Calculated properties

When the (112) surface of SrPdSn3 (space group I4mm) (ending in Pd over SrSn2 and, on the other side, ending in Sn over SrSn2) is calculated with DFT (r2SCAN), the averaged surface energy E_surf is 0.60 J/m² and the mean tensile surface stress τ (in-plane average) is 0.9 N/m.

We ran DFT (r2SCAN) on the Hf5Ge3/Ge(110) interface and found that its energy per unit interface area is 0.67 J/m².

When Pt3Ga2Sn (space group P21/m) is calculated with DFT (r2SCAN), the average QTAIM charge of Pt is -0.84 e, the average QTAIM charge of Ga is 0.80 e and the average QTAIM charge of Sn is 0.92 e.

We ran DFT (r2SCAN) on ThPa3Hf2Si2N4 (space group I-4m2) and found that its atomic volume is 16.0 Å^3/atom.

When the Ta-Mn-Fe compound Ta6MnFe (space group I4/mmm) is calculated with DFT (r2SCAN), the abs(m_spin) on Mn (SOC) is 0.52 μB and the abs(m_spin) on Fe (SOC) is 1.68 μB.

When the (100) surface plane of Ni-Sn compound NiSn4 (space group P4/nbm) (6.3 Å thick) is calculated with hybrid DFT (HSE06) (remark: doubtful), the average DOS within approximately ±0.2 eV of the Fermi level is 0.185 states/eV per atom.

We ran r²SCAN+rVV10 on a Bi3SbS6(001) slab (space group P21/m) and found that its surface energy σ is 0.32 J/m².

We ran r²SCAN+U+rVV10 on Rb2NiMnCl6 (rubidium nickel manganese chloride) (space group R-3m) and found that its number of 4p electrons per rubidium atom in filled states is 6.0, its occupied Rb 4p band center relative to the valence band maximum is -9.19 eV, its number of 3d electrons per nickel atom in filled states is 8.3, its occupied Ni 3d band center relative to the valence band maximum is -3.37 eV, its number of 3d electrons per manganese atom in filled states is 5.2 and its occupied Mn 3d band center relative to the valence band maximum is -2.67 eV.

We ran HSE06, corrected for spin-orbit coupling on Li2Pt3B (space group P4332) and found that its formation energy per atom is -0.61 eV per atom.

When ordered LaNi2As1.5P0.5 (space group P-4m2) is calculated with DFT (r2SCAN), the bulk modulus B is 126 GPa.

We ran r²SCAN with HSE06 band edges on Zr on Mg's site in MgO (space group Fm-3m) and found that its unpaired-spin count for q = +2 is 0.00, its unpaired-spin count for q = +1 is 1 and its unpaired-spin count for q = 0 is 2.

When NASICON-type Na3Sc2(PO4)3 (space group Cc) is calculated with DFT (r2SCAN), the energy above the hull (EAH) is 0.0 meV per atom, the cohesive energy is 5.66 eV per atom and the mass per unit volume is 2.82 g/cm3. Measurements on Na3Sc2(PO4)3 (monoclinic) find a density of 2.81 g/cm³.

When a 2D form of CaC12 (calcium carbide) (space group P6/mmm) (N = 2 layers) is calculated with rev-vdW-DF2, the energy of cleavage is 0.49 J/m².

We ran r²SCAN+rVV10 shifted to the HSE06 gap on C14H28N12O10 (space group P-1) and found that its index of refraction at 37° to the b-axis for a wavelength of 589 nm is 1.48, its n at 589 nm along the indicatrix axis 37° from the crystallographic c axis is 1.81 and its refractive index at 589 nm in a direction 53° from the a axis is 1.84.

We ran DFT (r2SCAN) on Nb2Rh2GaSb (niobium rhodium gallium antimonide) (space group I-42d) and found that its Fröhlich coupling constant α for holes is 0.193, its binding energy of the hole polaron is 6.4 meV, its polaronic hole mass is 0.46 m₀ and its mean LO phonon frequency ω_LO is 33 meV.

When the (001) surface of YPdGa (space group Pnma) (ending in Ga over Pd) is calculated with DFT (r2SCAN), the electron work function is 4.09 eV.